{"formula": "CaGa4", "sg": "I4/mmm", "xc": "vdW-DF", "unit-cell volume (Z = 2) [Å³]": 224.5}
{"formula": "Li2In2GeSe6", "sg": "Cc, No. 9", "xc": "BEEF-vdW", "unit-cell volume (Z = 4) [Å³]": 1214, "volume per atom [Å³]": 27.59}